Calculated properties

formula; symmetry; case; theory; remark; result
BaGaB4O8(OH)·H2O; P-1, #2; -; r2SCAN; -; "C44 29.2 GPa; C55 8.2 GPa; C66 29.3 GPa; C14 -6.3 GPa; C15 -0.5 GPa; C16 -1.0 GPa"
Pt3Sn4; C2/m; (001) surface, 10.8 Å film; mBEEF; doubtful: it includes the strain energy of another functional's geometry; specific surface energy 0.80 J/m²